## InAg₇Ba₂ (space group P4̄m2, #115)
r²SCAN results
In 5p electron count per atom (filled states): 2.6
DOS-weighted average of E − EF over occupied In 5p states: -2.24 eV

## Ag₂SrBaTe₂F₂ (space group P4mm, #99), hydrogen at an interstitial site
HSE06 results
transition level (1+/1−) above Ev: 1.17 eV
transition level (1+/1−) below Ec: 1.12 eV

## Al₅N₃O₃ (space group Pmm2, #25)
SevenNet-0 (machine-learned potential) results
remark: without LO-TO splitting
highest Γ-point phonon frequency: 980 cm-1

## Ti₂CuSe₄ (space group Fd3̄m, #227)
r²SCAN results
on-site magnetic moment m_Cu: -0.04 μB
on-site magnetic moment m_Ti: 0.46 μB
on-site magnetic moment m_Se: -0.03 μB

## C10H8BrN3O2 (space group P-1)
r2SCAN+rVV10 results
bulk modulus divided by modulus of rigidity: 2.31
longitudinal wave velocity: 3.30 km s⁻¹
shear-wave speed cs: 1.73 km s⁻¹
mean sound speed: 1.93 km s⁻¹
Debye temperature θD: 265 K
minimum lattice thermal conductivity κ_min: 0.80 W/m·K

## AlNSBr3 (space group P21/c)
r2SCAN+rVV10 results
principal component of the electric field gradient at the aluminum site: 1.53 ×10²¹ V/m²
Al quadrupolar asymmetry parameter ηQ: 0.72
absolute value of the nuclear quadrupole coupling constant of aluminum: 5.41 MHz
highest Al NQR frequency: 1.50 MHz
principal component of the electric field gradient at the nitrogen site: 5.41 ×10²¹ V/m²
N quadrupolar asymmetry parameter ηQ: 0.14

## Zn₆RhMn (space group Fm3̄m, #225), (110)-oriented surface
r²SCAN results
surface formation energy: 1.3 J m⁻²

## In₄AgCo₂Ti₄ (space group P2/m, #10)
r²SCAN results
C11: 182 GPa
C12: 61.4 GPa
C13: 69.8 GPa
C22: 179 GPa
C23: 67.3 GPa
C33: 194 GPa

## dysprosium oxysulfate (space group C2/c, #15)
r²SCAN results
atomic volume: 12 Å^3/atom

## CuBa₂P₂ (space group Cmc2₁, #36)
PET-MAD-S 1.6 (machine-learned potential) results
remark: without LO-TO splitting
highest Γ-point phonon frequency: 288 cm-1

## Zn₂Ge₂P₂SbAs (space group P1, #1), under biaxial strain of +1.6% in the (001) plane
r²SCAN results
remark: without LO-TO splitting
highest Γ-point phonon frequency: 358 cm-1

## Sc2HfS4 (space group Cmmm)
r²SCAN results
unscreened intraband plasma energy: 4.28 eV
unscreened plasma energy (minimum over polarisation directions): 3.93 eV
lowest-energy plasmon: 1.95 eV
width of the transparency window above the plasmon: 0.00 eV
solar absorptance of an opaque sample: 56 %
luminous transmittance T_lum for a 10 nm thin film: 86 %

## TlP2IO8 (space group C2/m)
r2SCAN shifted to the HSE06 gap results
long-wavelength refractive index: 1.99
electronic dielectric constant: 3.96
RI at 589 nm: 2.08
long-wavelength birefringence: 0.116
Δn(589 nm): 0.150
Abbe number: 14

## C₁₃H₁₄ClN₃O₃ (space group P1̄, #2)
r2SCAN+rVV10 results
C 2p electron count per atom (filled states): 2.7
band center ε_2p − E_VBM of occupied C states: -4.98 eV
H 1s electron count per atom (filled states): 0.6
band center ε_1s − E_VBM of occupied H states: -6.24 eV
O 2p electron count per atom (filled states): 4.9
band center ε_2p − E_VBM of occupied O states: -3.59 eV

## MgZn₂As₂O₈ (space group P2₁/c, #14), fluorine-on-oxygen substitution, 4e Wyckoff site, (x, y, z) = (0.28, 0.64, 0.46)
HSE06 results
transition level (1+/1−) above Ev: 3.60 eV
transition level (1+/1−) below Ec: 1.29 eV

## MoEuO₄F (space group P2₁/c, #14)
r²SCAN results
C46: 3.8 GPa

## VCr₂O₆ (space group Pbcn, #60)
r2SCAN+U results
Cr 3d electron count per atom (filled states): 4.0
DOS-weighted average of E − EF over occupied Cr 3d states: -3.11 eV
V 3d electron count per atom (filled states): 2.8
DOS-weighted average of E − EF over occupied V 3d states: -4.61 eV
O 2p electron count per atom (filled states): 4.8
DOS-weighted average of E − EF over occupied O 2p states: -3.94 eV

## cubic MgPd(110) on β-Mo₂N(101)
r2SCAN+rVV10 results
minimum distance across the interface d_min: 2.47 Å
contact potential difference Φ(MgPd) − Φ(Mo₂N): 0.48 eV

## WScSr₂O₆ (space group P1̄, #2)
r2SCAN+U results
Sc 3d electron count per atom (filled states): 1.3
band center ε_3d − E_VBM of occupied Sc states: -4.77 eV
W 5d electron count per atom (filled states): 3.3
band center ε_5d − E_VBM of occupied W states: -5.46 eV
O 2p electron count per atom (filled states): 5.1
band center ε_2p − E_VBM of occupied O states: -4.26 eV

## zinc sulfate (space group Cmcm, #63), (110)-oriented surface, O-terminated, with S and 2 O beneath, from the bulk band edges
HSE06 results
surface electron affinity χ: 5.3 eV

## Tc₂Mo₂VTi₂ (space group R3̄m, #166)
r²SCAN results
crystal density: 8.56 g/cc
energy of cohesion: 5.77 eV/atom
D(EF): 0.519 per eV per atom

## Sc₁₁Ge₁₀ (space group I4/mmm, #139), absolute temperature 300 K
r²SCAN results
frequency below which phonons contribute 50% of κL in 100 nm grains: 53 cm-1
frequency below which phonons contribute 90% of κL in 100 nm grains: 149 cm-1

## NiAu2 (space group C2/m)
EAM (force field) results
remark: without LO-TO splitting
highest Γ-point phonon frequency: 213 cm-1

## CsSnSbBr6 (space group P312)
r²SCAN results
lattice parameter a: 7.495 Å
cell length c: 8.075 Å
crystal density: 3.605 g/cc
mean nearest-neighbour distance: 2.933 Å